First-principles data

According to r2SCAN+rVV10, C9H11NO3 (P1) (remark: doubtful) has a hole conductivity effective mass (directional harmonic mean) of 7.167 m0.

According to r²SCAN, K5CuO2Te (P4/mmm) (remark: doubtful) has a hole conductivity effective mass (directional harmonic mean) of 3.084 m0.

According to r²SCAN, Ta2WO8 (Cm) has a hole conductivity effective mass (directional harmonic mean) of 2.488 m0.

According to vdW-DF2, MgCdSeS (I41md) (remark: doubtful: the gap is so narrow that the bands may be inverted) has a hole conductivity effective mass (directional harmonic mean) of 0.548 m0.

At the TASK level, NaCuCdS2 (P3m1) (pressure: 1.5 GPa) (remark: doubtful) shows a hole conductivity effective mass (directional harmonic mean) of 0.481 m0.

At the LAK level, AgC2N3 (silver dicyanamide) (Cmcm) (remark: doubtful) shows a hole conductivity effective mass (directional harmonic mean) of 1.118 m0.

According to r²SCAN, Ca4BiTe2Br (Cccm) has a hole conductivity effective mass (directional harmonic mean) of 0.326 m0 and an energy relative to the I4/mmm ordering of 17.92 meV per atom.

According to r²SCAN, SrSnP2O8 (C2/m) (remark: doubtful) has a hole conductivity effective mass (directional harmonic mean) of 2.069 m0.

According to PBEsol, MgHgTe2 (Pmn21) (+1.5% uniaxial strain along [010]) has a hole conductivity effective mass (directional harmonic mean) of 0.185 m0, an E_strain of 0.783 meV per atom and a longitudinal stress in uniaxial tension (+) or compression (−) of 0.516 GPa.

According to r²SCAN, SrPbH2O2ClBr (P3m1) (-0.8% uniaxial strain along [11-20]) has a hole conductivity effective mass (directional harmonic mean) of 1.857 m0, an E_strain of 0.220 meV per atom and a longitudinal stress in uniaxial tension (+) or compression (−) of -0.343 GPa.

At the HISS level, CsRbGeCl4 (I4mm) shows a hole conductivity effective mass (directional harmonic mean) of 0.245 m0 and a frequency of the highest optical mode at Γ in the computed cell of 219.9 cm^-1.

According to r2SCAN+SOC, Tl2PbI4 (C2/m) has a hole conductivity effective mass (directional harmonic mean) of 0.477 m0.

According to MGGAC, BaSiBr6 (Fm-3m) (remark: doubtful) has a hole conductivity effective mass (directional harmonic mean) of 2.344 m0.

At the HSE12s level, C3H7NO2Te (P212121) (remark: doubtful) shows a hole conductivity effective mass (directional harmonic mean) of 5.890 m0.

At the PBEsol level, BaBi2O6 (P-31m) (remark: doubtful) shows a hole conductivity effective mass (directional harmonic mean) of 4.024 m0.

At the r²SCAN level, CdZnSi2SbP3 (P1) shows a hole conductivity effective mass (directional harmonic mean) of 0.238 m0 and a ΔE_mix vs. I-4 CdZnSi2P4 and I-4 CdZnSi2Sb4 of 41.91 meV per atom.

At the HSE06+D3(BJ) level, C16H14IN3S2 (P1) (at 3 GPa) (remark: doubtful) shows a hole conductivity effective mass (directional harmonic mean) of 6.685 m0.

At the rev-vdW-DF2 level, HfZr2S3Se3 (Cm) (+0.8% biaxial strain in the (001) plane) shows a hole conductivity effective mass (directional harmonic mean) of 0.341 m0, an E_strain of 1.257 meV per atom and a mean in-plane stress σ∥ (positive = tensile) of 1.132 GPa.

According to TM, RaZn2P2 (P-3m1) has a hole conductivity effective mass (directional harmonic mean) of 0.222 m0.

At the LDA level, Y2S2Se (Immm) (constrained to the Bi2S2Se lattice) (remark: doubtful) shows a hole conductivity effective mass (directional harmonic mean) of 0.398 m0.

At the r²SCAN level, Cu2ZnZrS4 (Pmn21) shows a hole conductivity effective mass (directional harmonic mean) of 1.079 m0.

According to r²SCAN, Li2Na2SeTe (P4mm) (remark: doubtful) has a hole conductivity effective mass (directional harmonic mean) of 0.628 m0.

According to HISS, Sr2Lu2O5 (P4/mmm) (remark: doubtful) has a hole conductivity effective mass (directional harmonic mean) of 1.300 m0.

According to r²SCAN, CaHfO3 (calcium hafnate) (P63/mmc) has a hole conductivity effective mass (directional harmonic mean) of 1.580 m0.